Computed values

When Al2AsSb (Pmn21) is calculated with r2SCAN meta-GGA, the unit cell volume is 208.2 Å³ and the number of atoms in the cell is 8.

We ran r2SCAN meta-GGA on Cl₂O₂Sr₂Zn (C2/m) and found that its unit cell volume is 284.8 Å³ and its number of atoms in the cell is 14.

We ran r2SCAN meta-GGA on LiTcF6 (Fm-3m) and found that its unit cell volume is 459.6 Å³ and its number of atoms in the cell is 32.

When BaCo(SO4)2 (R-3) is calculated with r2SCAN+U, the unit cell volume (hexagonal axes, 72 atoms) is 934.6 Å³ and the volume per atom is 12.98 Å³.